Bi2RuTe4 (space group #166) / r²SCAN+rVV10 / unit-cell volume (hexagonal axes) 626.6 Å³ / number of atoms in the cell 21 / volume per atom 29.84 Å³
Ta3Mo (space group Immm) / SevenNet-0 (machine-learned potential) / unit-cell volume (8 atoms) 140.7 Å³ / volume per atom 17.59 Å³
TiCoAl2 (space group #160) / EAM (force field) (remark: doubtful: it relaxed to a cell whose proportions differ from the given one's by over 8%) / unit-cell volume (hexagonal axes, 12 atoms) 186.3 Å³
ordered WTe0.5Se0.5S (space group #156) / r²SCAN+rVV10 / unit-cell volume 245.2 Å³ / number of atoms in the cell 12
CaZn2 (space group #227) / GGA-PBEsol / unit-cell volume 457.9 Å³ / number of formula units Z 8 / volume per atom 19.08 Å³
Ti5Mn4Cu (space group #123) / r²SCAN / unit-cell volume (10 atoms) 137.3 Å³
Mg3Bi (space group #221) / rSCAN / unit-cell volume 96.39 Å³ / number of atoms in the cell 4
hcp Mg / r²SCAN / unit-cell volume 44.98 Å³ / number of atoms in the cell 2
CsCuI2 (space group I-42d) / r²SCAN / unit-cell volume 631.8 Å³ / number of atoms in the cell 16 / volume per atom 39.49 Å³
UCu2Si2 (space group #139) / r²SCAN / unit-cell volume 158.5 Å³ / number of atoms in the cell 10 / volume per atom 15.85 Å³
CuTaO3 (space group #167) / PET-OMat-S (machine-learned potential) / unit-cell volume (hexagonal axes, 30 atoms) 338.4 Å³
FeNb2O6 (space group C2/m) / r²SCAN+rVV10 / unit-cell volume (18 atoms) 219.5 Å³ / volume per atom 12.19 Å³